DFT results

With r2SCAN+rVV10, we obtain for the lanthanum magnesium indium arsenide LaMg3InAs4 (P-42m, no. 111) a unit-cell volume (9 atoms) of 254.6 Å³.

Calculations on Ti3Fe2Si3 (P63/mcm) with GGA-PBE yield a volume of the conventional unit cell (Z = 2) of 214.1 Å³.

Calculations on intermetallic TiAl2 (P6_3/mmc, no. 194) with HSEsol+SOC yield a conventional cell volume (Z = 4) of 185.6 Å³.

With r²SCAN, we obtain for the indium tin fluoride InSnF7 (P2_1/c, no. 14) a volume of the unit cell of 479.9 Å³, a number of atoms in the cell of 36 and a volume per atom of 13.33 Å³.

With SevenNet-0 (machine-learned potential), we obtain for intermetallic RhIrAl2 (P4/mmm, no. 123) a conventional cell volume (Z = 1) of 54.65 Å³.

With GFN1-xTB (tight binding), we obtain for HfZr3S2Se6 (Pm) (remark: doubtful: it relaxed to a cell whose proportions differ from the given one's by over 8%) a unit cell volume (12 atoms) of 288.3 Å³.

With PET-MAD-S 1.6 (machine-learned potential), we obtain for intermetallic CaMg2Zn9 (C2/m, no. 12) a volume of the conventional unit cell (24 atoms) of 395.3 Å³.

With GGA-PBEsol, we obtain for C2N2NbV3 (Pmm2, no. 25) a unit-cell volume (8 atoms) of 74.21 Å³.

With PET-MAD-S 1.6 (machine-learned potential), we obtain for Ge2BiSbS6 (Cm) a volume of the conventional unit cell (Z = 2) of 467.4 Å³.

With r2SCAN+U, we obtain for the magnesium nickel oxide MgNi5O6 (C2/m, no. 12) a unit-cell volume (Z = 2) of 219.8 Å³.

With r2SCAN+rVV10, we obtain for HfTe3 (P21/m) a cell volume of 232.9 Å³, a number of atoms in the cell of 8 and a volume per atom of 29.11 Å³.

With EAM (force field), we obtain for intermetallic CoNiCu (I4mm, no. 107) a unit cell volume (6 atoms) of 67.61 Å³.

With GGA-PBEsol, we obtain for LiBeP (P4/nmm) a unit cell volume of 77.54 Å³ and a number of atoms in the cell of 6.

Calculations on intermetallic TiTaIr2Co4 (Pmm2, no. 25) with GGA-PBEsol yield a volume of the unit cell (8 atoms) of 98.93 Å³ and a volume per atom of 12.37 Å³.

Calculations on Be2Zn2SeTe3 (Cm) with r²SCAN yield a unit-cell volume of 383.9 Å³ and a number of formula units Z of 2.

Calculations on In4GaAlAs6 (P3m1) with PET-OMAD-S (machine-learned potential) yield a unit cell volume (12 atoms) of 317.0 Å³ and a volume per atom of 26.41 Å³.

With GGA-PBEsol, we obtain for IrPS (Pmn2_1, no. 31) a conventional cell volume of 92.43 Å³, a number of atoms in the cell of 6 and a volume per atom of 15.40 Å³.

With MACE-MPA-0 (machine-learned potential), we obtain for the hafnium zirconium germanide HfZr2Ge2 (P3m1, no. 156) a cell volume of 225.4 Å³ and a number of formula units Z of 2.

Calculations on CdHgI4 (P-4m2) with PBE+D3 yield a volume of the conventional unit cell of 251.8 Å³ and a number of formula units Z of 1.

With r²SCAN, we obtain for intermetallic BaSr (Imma, no. 74) a unit-cell volume of 488.2 Å³ and a number of formula units Z of 4.

Calculations on CaPPd2Sb (I4mm, no. 107) with GGA-PBEsol yield a unit-cell volume (10 atoms) of 191.8 Å³ and a volume per atom of 19.18 Å³.

Calculations on Al3GaS2Se2 (Cm, no. 8) with HSE06+D3 yield a cell volume V of 402.8 Å³ and a number of formula units Z of 2.

Calculations on the sodium niobium selenide NaNb2Se4 (P3m1, no. 156) with r2SCAN+rVV10 yield a unit cell volume (7 atoms) of 153.2 Å³.

Calculations on As7Cs7GeS15 (P1, no. 1) with r2SCAN+rVV10 yield a volume of the conventional unit cell (30 atoms) of 946.5 Å³.

With non-SCC DFTB (tight binding), we obtain for O2Si (Fd-3m, no. 227) a unit cell volume of 389.2 Å³ and a number of atoms in the cell of 24.

Calculations on the mercury platinum iodide HgPt2I6 (Pc, no. 7) with r2SCAN+rVV10 yield a conventional cell volume (18 atoms) of 651.8 Å³.

With r²SCAN, we obtain for TiPtAu (P4/nmm) a cell volume V (Z = 2) of 97.09 Å³ and a volume per atom of 16.18 Å³.

With GGA-PBEsol, we obtain for SnWO5 (Cm) a volume of the unit cell of 535.2 Å³ and a number of atoms in the cell of 42.

Calculations on the magnesium tin selenide MgSn4Se5 (R-3m, no. 166) with GGA-PBEsol yield a unit cell volume (hexagonal axes) of 759.3 Å³ and a number of atoms in the cell of 30.

Calculations on CdP2 (I4122) with GGA-PBEsol yield a conventional cell volume of 260.5 Å³ and a number of formula units Z of 4.

Calculations on C14H22CuN4 (P-1) with rVV10 yield a cell volume V of 670.3 Å³, a number of atoms in the cell of 82 and a volume per atom of 8.174 Å³.

With r²SCAN, we obtain for the actinium palladium silicide Ac2Pd6Si (P4mm, no. 99) a unit-cell volume of 177.3 Å³, a number of atoms in the cell of 9 and a volume per atom of 19.70 Å³.